Calculated properties

With AFQMC on cohesion (with the RPA's size correction), we obtain for Cu2BeGeS4 (I-4) an AFQMC atomization energy per atom of 4.038 eV/atom and a correlation fraction of the cohesive energy (E_coh^corr/E_coh) of 44 %.